Simulation summary

- Mg4HfIn7 (P-3m1): r²SCAN real part of the dielectric constant at a wavelength of 633 nm -29, ε2 at 633 nm 32
- ScTiAu4Al2 (P4/mmm): r²SCAN real part of the dielectric constant at a wavelength of 633 nm 1.9, ε2 at 633 nm 17
- MnNi2 (Cmcm): r²SCAN real part of the dielectric constant at a wavelength of 633 nm -3.2, ε2 at 633 nm 22
- PuPd5 (Cmmm): r²SCAN real part of the dielectric constant at a wavelength of 633 nm 0.68, ε2 at 633 nm 21
- BaAgZn3 (Fmm2): r²SCAN real part of the dielectric constant at a wavelength of 633 nm -15, ε2 at 633 nm 18
- C8H24Br3N4O4Pd (C2): r2SCAN+rVV10 real part of the dielectric constant at a wavelength of 633 nm 2.4, ε2 at 633 nm 0.19
- Ti2Mn3Al (P6_3/mmc): r²SCAN real part of the dielectric constant at a wavelength of 633 nm -1.1, ε2 at 633 nm 26
- CsCl-type LaHg (Pm-3m): r²SCAN real part of the dielectric constant at a wavelength of 633 nm -7.4, ε2 at 633 nm 22
- Ta3PtN (P2_1/m): r²SCAN real part of the dielectric constant at a wavelength of 633 nm 3.7, ε2 at 633 nm 20
- Pd2VAl (P4/mmm): r²SCAN real part of the dielectric constant at a wavelength of 633 nm 0.53, ε2 at 633 nm 25
- Sr4RhGa3 (Pmm2): r²SCAN real part of the dielectric constant at a wavelength of 633 nm -1.5, ε2 at 633 nm 13
- delta-Ni5Ga3: r²SCAN real part of the dielectric constant at a wavelength of 633 nm -9.3, ε2 at 633 nm 17
- La6Ge3N2 (I4/mmm): r²SCAN real part of the dielectric constant at a wavelength of 633 nm 9.0, ε2 at 633 nm 13
- Ta5Ru6Sn (P2/m): r²SCAN real part of the dielectric constant at a wavelength of 633 nm 12, ε2 at 633 nm 29
- In3Ga8Al3 (Immm): r²SCAN real part of the dielectric constant at a wavelength of 633 nm -50, ε2 at 633 nm 30
- AgAl5 (P-3m1): r²SCAN real part of the dielectric constant at a wavelength of 633 nm -45, ε2 at 633 nm 36
- Ag2AuZn (I4/mmm): r²SCAN real part of the dielectric constant at a wavelength of 633 nm -20, ε2 at 633 nm 3.9
- Sr2LaGe6 (P6/mmm): r²SCAN real part of the dielectric constant at a wavelength of 633 nm -6.7, ε2 at 633 nm 23
- HfPdIn (P-62c): r²SCAN real part of the dielectric constant at a wavelength of 633 nm 7.3, ε2 at 633 nm 24
- BaAlSn2 (Cmcm): r²SCAN real part of the dielectric constant at a wavelength of 633 nm 5.4, ε2 at 633 nm 18
- Y6InGe2Se3 (C2/m): r2SCAN+rVV10 real part of the dielectric constant at a wavelength of 633 nm 3.5, ε2 at 633 nm 10
- cubic double perovskite Ba2YIrO6: r²SCAN real part of the dielectric constant at a wavelength of 633 nm 5.3, ε2 at 633 nm 0.38
- SrAl2Sn2 (I4/mmm): r²SCAN real part of the dielectric constant at a wavelength of 633 nm 20, ε2 at 633 nm 22
- Sc4RhIr2Ga (R-3m): r²SCAN real part of the dielectric constant at a wavelength of 633 nm -3.8, ε2 at 633 nm 9.2